SrScInBr<sub>6</sub> in P-31c | r2SCAN+rVV10 | VB1–VB2 splitting 0.45 eV
full-Heusler MnPd<sub>2</sub>Sn, (110)-oriented surface, 6.7 Å slab | DFT-PBEsol | surface energy σ 1.2 J m⁻²
MnFe<sub>2</sub> in Cmcm | DFT-r2SCAN | mean Mn Bader volume 12.6 Å3 | mean Fe Bader volume 13.3 Å3
orthorhombic MgSiN<sub>2</sub> in Pna2<sub>1</sub>, silicon self-interstitial (Si<sub>i</sub>) | r2SCAN with HSE06 band edges | ZPL (h⁺ capture at q = +1) 3.25 eV | Franck-Condon shift d<sub>FC</sub> for capture of a hole by a center of charge +1 1.64 eV | photoluminescence peak energy for radiative recombination of a valence-band hole with the defect in charge state +1 1.61 eV | PL FWHM (300 K, hole capture, initial charge +1) 0.77 eV
Ba<sub>2</sub>BiAs<sub>2</sub> in Cmmm | r2SCAN+rVV10 | calculated bandgap energy 0.0 eV
Hf<sub>2</sub>SnC MAX phase, (10-10)-oriented surface, terminated by Sn (out of Hf<sub>2</sub>Sn) over 2 Hf (out of Hf<sub>2</sub>Sn) and 2 C | DFT-r2SCAN | vacuum work function 3.8 eV
CoSi(BO<sub>3</sub>)<sub>2</sub> in R-3 | r2SCAN+U | minimum B–O interatomic distance 1.38 Å | minimum Si–O interatomic distance 1.79 Å | minimum Co–O interatomic distance 2.14 Å
CuZrTiO5 in P212121 | DFT-r2SCAN | effective mass of electrons along the crystallographic b axis 4.4 mₑ | electron effective mass m<sub>e</sub>* along the a direction 5.3 mₑ | electron effective mass along c 44 mₑ
I222 Ag2BaSnSe4(010) on I4/mmm Sr4As2O(101) | r2SCAN+rVV10 | ideal work of separation (W<sub>sep</sub>) 0.65 J m⁻² | minimum distance across the interface d<sub>min</sub> 2.45 Å
rock-salt KF(100) grown on SiO<sub>2</sub>(100) [I-42d] | r2SCAN+rVV10 | minimum distance across the interface d<sub>min</sub> 1.61 Å
TaFePd<sub>6</sub> in P4/mmm | DFT-r2SCAN | Ta-site V<sub>zz</sub> -4.00 ×10²¹ V/m² | asymmetry parameter of the electric field gradient at Ta 0.00 | Ta quadrupolar coupling constant C<sub>Q</sub> (absolute value) 307 MHz | highest pure quadrupole resonance frequency of tantalum 65.7 MHz | Fe-site V<sub>zz</sub> -1.18 ×10²¹ V/m² | asymmetry parameter of the electric field gradient at Fe 0.00
LaAuAl<sub>5</sub> in P4/mmm | DFT-r2SCAN | elastic constant C<sub>11</sub> 170 GPa | elastic constant C<sub>12</sub> 22.7 GPa | elastic constant C<sub>13</sub> 41.4 GPa | elastic constant C<sub>33</sub> 166 GPa | elastic constant C<sub>44</sub> 40.9 GPa | elastic constant C<sub>66</sub> 46.7 GPa
SnPt<sub>2</sub>S<sub>3</sub>Se<sub>3</sub> in P3m1 | r2SCAN+D3(BJ) | direction-averaged hole mass m<sub>h</sub> (harmonic mean) 1.205 mₑ
La<sub>2</sub>Al<sub>3</sub> in Cmce | DFT-r2SCAN | plasma frequency 3.33 eV | √⟨v_F²⟩ 3.91 ×10⁵ m/s | electrical resistivity times electron MFP 19.0 ×10⁻¹⁶ Ω m² | plasma frequency along the direction where it is lowest 2.08 eV | max. plasma freq. 4.53 eV | ρ<sub>0λ</sub> along the best axis 11.3 ×10⁻¹⁶ Ω m²
Fe<sub>6</sub>Ga<sub>5</sub> in C2/m | PBEsol+DMFT at 600 K with a fixed double counting | magnetic-ion PDOS normalized to the total DOS at the poorer DMFT gap edge (0 when the gap is absent or determined by a wide band) 0.00 % | site-averaged persistent magnetic moment μ_Fe in DMFT 1.54 μB
TlSe-type In<sub>0.5</sub>Ga<sub>0.5</sub>Se, n-type carriers | HSE06+SOC | peak relaxation-time-normalized power factor at 300 K with S at least 100 μV K⁻¹ in absolute value 2.5 ×10¹⁰ W/(m K² s) | peak relaxation-time-normalized power factor at 600 K with S at least 100 μV K⁻¹ in absolute value 8.6 ×10¹⁰ W/(m K² s) | peak relaxation-time-normalized power factor at 900 K with S at least 100 μV K⁻¹ in absolute value 19 ×10¹⁰ W/(m K² s)
B<sub>6</sub>P in R-3m, nitrogen replacing phosphorus (N<sub>P</sub>) | r2SCAN with HSE06 band edges | number of unpaired electrons (q = 0) 0.00 | number of unpaired electrons (q = -1) 1 | number of unpaired electrons (q = -2) 0.00
Al4C2SeS in I-4, C on S's site | r2SCAN with HSE06 band edges | transition level ε(0/−) measured from the VBM 0.32 eV | transition level ε(0/−) measured down from the CBM 1.97 eV | transition level ε(−/2−) measured from the VBM 1.56 eV | transition level ε(−/2−) measured down from the CBM 0.73 eV
CrPd<sub>3</sub>Au<sub>4</sub> in Immm | DFT-r2SCAN | modulus of the Cr atomic spin moment with SO coupling 3.57 μB
Ti<sub>2</sub>NiIr in Fmmm | DFT-r2SCAN | enthalpy of formation -0.7 eV per atom
YAuTe2 in R3m | r2SCAN+rVV10 | E above hull 76 meV per atom | crystal binding energy relative to isolated atoms 4.29 eV per atom | calculated density 7.24 g/cc | E<sub>form</sub> (SOC) -0.997 eV per atom
zinc-blende GaSb, under +3.6% shear between [001] and [110] | DFT-PBEsol | lowest optical phonon frequency at Γ (imaginary shown as negative) 216.3 cm-1 | lattice thermal conductivity at 300 K, averaged over x, y and z 29.97 W/(m·K) | average lattice thermal conductivity of the isotopically pure crystal at 300 K 30.73 W/(m·K); vs experiment: unstrained GaSb (zincblende, F-43m): thermal conductivity = 0.33 W/(cm K)
NaY(PO<sub>4</sub>)F in C2/m, zirconium replacing yttrium (Zr<sub>Y</sub>), growth conditions most conducive to defect formation | r2SCAN with HSE06 band edges | defect formation energy of the +1 charge state for E<sub>F</sub> at the valence band edge -3.55 eV | defect formation energy of the 0 charge state for E<sub>F</sub> at the valence band edge 1.84 eV | defect formation energy of the -1 charge state for E<sub>F</sub> at the valence band edge 8.76 eV
MoMn<sub>3</sub>Se<sub>4</sub> in P-43m | MACE-MPA-0 (machine-learned potential) | B<sub>0</sub> 18 GPa